First-principles data

| crystal | space group | method | E_form [eV atom⁻¹] |
|---|---|---|---|
| AgCoPO4 | P-1 | r2SCAN+U+rVV10 | -1.75 |